Formula & Space group & Case & Method & Result \\
\hline
trigonal lithium hexafluoroplumbate(IV) & P321 & - & GW (G0W0@r2SCAN) & calculated lowest direct band-gap energy E$_{dir}$ 6.785 eV \\
orthorhombic MgPd$_{6}$Cu$_{5}$ & Immm & - & DFT-r2SCAN & real part of the dielectric function at 633 nm -8.9; ε$_{2}$ at 633 nm 21 \\
rhombohedral Rb$_{6}$OBr$_{4}$ & R$\bar{3}$c & - & DFT-HSE06 & calculated bandgap energy 2.79 eV \\
Sr2GaNbO6 & I4/m & electrons & r2SCAN with spin–orbit coupling & thermoelectric power at 600 K and a carrier density of 1e+18 cm⁻³ -798 μV K⁻¹; thermoelectric power at 600 K and a carrier density of 1e+19 cm⁻³ -600 μV K⁻¹; thermoelectric power at 600 K and a carrier density of 1e+20 cm⁻³ -402 μV K⁻¹; thermoelectric power at 600 K and a carrier density of 1e+21 cm⁻³ -212 μV K⁻¹ \\
cubic La$_{2}$InAl & Fm$\bar{3}$m & - & DFT-PBEsol & V/N 28.1 Å³ per atom \\
Y3Ga2Si2 & C2/m & - & DFT-r2SCAN & partial DOS of Y 4d states at E$_{F}$ per eV and Y atom 0.76; partial DOS of Ga 4s states at E$_{F}$ per eV and Ga atom 0.027; partial DOS of Ga 4p states at E$_{F}$ per eV and Ga atom 0.16; partial DOS of Si 3p states at E$_{F}$ per eV and Si atom 0.21 \\
cubic BaSrCaSeO$_{6}$ & F$\bar{4}$3m & p-type carriers & r2SCAN with spin–orbit coupling & thermoelectric power at 900 K and a carrier density of 1e+18 cm⁻³ 856 μV K⁻¹; thermoelectric power at 900 K and a carrier density of 1e+19 cm⁻³ 658 μV K⁻¹; thermoelectric power at 900 K and a carrier density of 1e+20 cm⁻³ 460 μV K⁻¹; thermoelectric power at 900 K and a carrier density of 1e+21 cm⁻³ 261 μV K⁻¹ \\
rhombohedral SrCa$_{3}$Ag$_{6}$Ge$_{2}$ & R3m & - & DFT-r2SCAN & V/N 22.6 Å³ per atom \\